Computed values

## In8IrLa2 in P4/mmm
DFT-r2SCAN results
In 5s PDOS per atom integrated over occupied states: 1.1
EF-referenced center of mass of the occupied In 5s partial DOS: -5.43 eV
In 5p PDOS per atom integrated over occupied states: 1.8
EF-referenced center of mass of the occupied In 5p partial DOS: -2.87 eV

## Na3CmV2O8 in P21/c
DFT-r2SCAN results
occupation number n_6d per Cm atom: 1.1
occupied Cm 6d band center relative to the VBM: -3.39 eV
occupation number n_5f per Cm atom: 7.1
occupied Cm 5f band center relative to the VBM: -0.70 eV
V 3d PDOS per atom integrated over occupied states: 3.0
occupied V 3d band centre relative to the VBM: -3.69 eV